Computed values

Ga3Al3As5Sb (Cm) / MACE-MPA-0+D3(BJ) (machine-learned potential) / cell volume (Z = 2): 567.8 Å³